With r2SCAN+rVV10, we obtain for NaSrP (P-62m) a u_rms,∥c(Na, 298 K) of 0.114 Å, a root mean square atomic displacement (Na, ⊥ c, 298 K) of 0.119 Å, a u_rms,∥c(Sr, 298 K) of 0.102 Å, a root mean square atomic displacement (Sr, ⊥ c, 298 K) of 0.101 Å, a u_rms,∥c(P, 298 K) of 0.091 Å and a root mean square atomic displacement (P, ⊥ c, 298 K) of 0.098 Å.